DFT results

According to r²SCAN+U, V5Sb(PO4)6 [P1] has a Vzz(Sb) of 3.33 ×10²¹ V/m², an EFG asymmetry parameter η at the Sb site of 0.89, a magnitude of e²qQ/h at the Sb site of 43.7 MHz and a highest Sb NQR frequency of 11.8 MHz. At the r²SCAN+rVV10 level, MgSn5Te6 [C2/m] (at 300 K) shows a κL along a in a single 100 nm grain of 1.1 W m⁻¹ K⁻¹, a single-grain lattice thermal conductivity κl (b axis, 100 nm grain) of 1.0 W m⁻¹ K⁻¹ and a κL along c in a single 100 nm grain of 1.2 W m⁻¹ K⁻¹. According to r2SCAN, Y17Al12 [I-43m] has an interstitial electron count per f.u. of 0.80. According to r2SCAN, V2Mn2Fe2GeSi [P-4m2] has a Vzz(Mn) of -0.12 ×10²¹ V/m², an EFG asymmetry parameter η at the Mn site of 0.31, a magnitude of e²qQ/h at the Mn site of 0.994 MHz, a highest Mn NQR frequency of 0.293 MHz, a Vzz(Fe) of -0.19 ×10²¹ V/m² and an EFG asymmetry parameter η at the Fe site of 0.46. At the r2SCAN level, RbAuF6 [R-3m] shows an energy above the ground-state hull of 6 meV per atom, an atomization energy per atom of 2.88 eV/atom, a ρ_calc of 5.00 g/cm3 and a formation energy per atom including spin-orbit coupling of -1.735 eV/atom. According to mBEEF, NbAgIrCu [Pmmm] has a calculated electronic band gap of 0.0 eV. According to r²SCAN+rVV10, Ga3AsTeSe2 [Cm] has an average vibrational frequency of the gallium atoms of 171 cm⁻¹, an average vibrational frequency of the arsenic atoms of 185 cm⁻¹, an average vibrational frequency of the tellurium atoms of 116 cm⁻¹ and an average vibrational frequency of the selenium atoms of 142 cm⁻¹. At the r2SCAN level, the Hf8C4N(10-11) surface [R-3m] (half a plane of C termination above 4 Hf) shows a direction-averaged surface stress (tensile positive) of 1.2 N/m. According to r2SCAN, BaPdAl2 [Cmcm] has a 5p-projected electron count per Ba site in the occupied bands of 6.0, a DOS-weighted average of E − EF over occupied Ba 5p states of -13.90 eV, a 4d-projected electron count per Pd site in the occupied bands of 9.4, a DOS-weighted average of E − EF over occupied Pd 4d states of -3.74 eV, a 3p-projected electron count per Al site in the occupied bands of 2.5 and a DOS-weighted average of E − EF over occupied Al 3p states of -2.53 eV. At the r²SCAN+rVV10 level, Bi2Ge3Te6 [Cm] shows a heat of formation of -0.1 eV/atom. In experiments on Bi2Ge3Te6 (R-3m), the formation enthalpy is -234 kJ/mol. According to r2SCAN, MnPd4Sb [C2/m] has a partial DOS of Mn 3d states at EF per eV and Mn atom of 0.21, a partial DOS of Pd 4d states at EF per eV and Pd atom of 0.25, a partial DOS of Sb 5s states at EF per eV and Sb atom of 0.058 and a partial DOS of Sb 5p states at EF per eV and Sb atom of 0.47. According to PBEsol, Ga substituting for Cd (site 4 of 5) in Cd7HgS7Se [Cm] (1 in 14) has an energy of substitution of 0.6 eV. At the r2SCAN level, La2Ir2Al3 [C2/m] shows a Drude plasma frequency of 3.68 eV, an RMS Fermi velocity of 4.77 ×10⁵ m/s, a ρ0 × λ of 18.6 ×10⁻¹⁶ Ω m², an ωp,min of 2.76 eV, a largest principal plasma frequency of 4.42 eV and a product of bulk resistivity and mean free path (ρ0λ) along the optimal axis of 13.9 ×10⁻¹⁶ Ω m². According to r²SCAN+U+rVV10, TiGeO3 [I4/m] has a hole effective mass in the ab plane of 1.1 m_e and a hole effective mass along the c axis of 1.9 m_e. According to HSE12s+SOC, BaCuSi [P63/mmc] has an electronic DOS in a window of about ±0.2 eV centered on the Fermi energy of 0.562 states/eV per atom. At the r2SCAN level, Mg14SnSb [P-6m2] shows an elastic stiffness C11 of 74.2 GPa, an elastic stiffness C12 of 33.7 GPa, an elastic stiffness C13 of 22.8 GPa, an elastic stiffness C33 of 81.6 GPa and an elastic stiffness C44 of 15.1 GPa. At the r²SCAN+rVV10 shifted to the HSE06 gap level, Na3Nd2SmTe6 [C2/m] (remark: 4f levels left out) shows a calculated E_onset − Eg of 0.98 eV, a direct absorption onset at α = 10 μm⁻¹ of 2.75 eV, an optical absorption coefficient for vertical transitions at a wavelength of 589 nm of 0.00 per μm and an ideal solar cell efficiency for a 0.5 μm thick absorber with direct absorption only of 5.4 %. According to r²SCAN+rVV10, the CuAlTeS(110) surface [I212121] has a surface ionization potential (semilocal DFT) of 5.29 eV and a surface electron affinity (semilocal DFT) of 4.14 eV. According to r2SCAN, HfNb2Ge2 [P4/mbm] has a 4p-projected electron count per Ge site in the occupied bands of 2.8 and a DOS-weighted average of E − EF over occupied Ge 4p states of -4.05 eV. According to PBEsol, Ba3BiAs4 [Immm] (+1.5% uniaxial strain along [001]) has a volume of 33 Å3/atom. At the HSE06 level, the nitrogen-vacancy pair (N_{B}–V_{B}) in h-boron nitride [P63/mmc] (remark: the host may rearrange around N_B–v_B(-3); N_B–v_B(-3) may not be converged; the host may rearrange around N_B(-1); v_B(-3) may not be converged; v_B can rearrange into a lower defect) shows a binding energy Eb for Fermi level at the conduction band minimum (energy released on pairing) of 0.80 eV. At the r2SCAN level, a (110)-oriented surface of Gd3Al5O12 (gadolinium aluminum garnet) [Ia-3d] (half a plane of Al termination above O) shows a surface energy of 1.8 J/m2. At the r2SCAN level, NbNi5 [F-43m] shows a reflectance at 450 nm of 61 %, a reflectance at 550 nm of 59 %, a reflectance at 633 nm of 63 % and a reflectance at 650 nm of 65 %. According to r²SCAN+U, CaNi2Fe(PO4)3 [Imma] (at 600 K) has a lattice component of thermal conductivity (κl) of 2.0 W m⁻¹ K⁻¹, a κ_lat without phonon-isotope scattering of 2.0 W m⁻¹ K⁻¹, a phonon thermal conductivity for a grain size of 100 nm of 1.7 W m⁻¹ K⁻¹, a phonon thermal diffusivity of 0.63 mm²/s, a volumetric heat capacity at constant volume of 3.15 MJ/(m³ K) and a heat-capacity-weighted phonon–phonon linewidth in per cent of frequency of 4.9. According to r²SCAN+rVV10, AgIn2SbTe2 [Cmc21] has an elastic stiffness C11 of 60.6 GPa, an elastic stiffness C12 of 32.7 GPa, an elastic stiffness C13 of 25.1 GPa, an elastic stiffness C22 of 59.8 GPa, an elastic stiffness C23 of 25.6 GPa and an elastic stiffness C33 of 70.5 GPa. At the r²SCAN+rVV10 level, SnGeSe3 [P-31m] shows a density of states at the Fermi level of 0.44 per eV per atom. At the r²SCAN with HSE06 band edges level, substitutional magnesium on the gallium site in GaAl3N4 [P-43m] (remark: further charges may be stable) shows a free-to-bound emission linewidth at 300 K (electron capture in charge state 0) of 0.54 eV. According to r²SCAN+U, Sr3LaCo2Ta2O12 [Pm] has a ρ_calc of 7.06 g/cm3. According to r2SCAN, an isolated Pd impurity in LiMg2Ga [Fm-3m] (remark: it replaces Ga) has a solution energy E_sol at solute saturation of -0.48 eV, a change in volume on solute incorporation of -5.9 Å³ per solute atom and a strongest solute–vacancy binding energy among neighboring sites of -0.11 eV. According to PBEsol, Ti5Ru [Cmmm] has a lowest optical phonon frequency at Γ (imaginary shown as negative) of 117.8 cm⁻¹. At the r2SCAN level, Sr2PtCuP2 [P-6m2] shows a L* of 66, an a* coordinate in CIELAB color space of -5, a CIELAB b* of 6 and a C* of 8. At the PBEsol level, the neutral iodine self-interstitial in BaFeO6I [P312] (27-atom cell) (remark: not the ground state) shows a calculated E_gap (HOMO-LUMO) of 0.292 eV.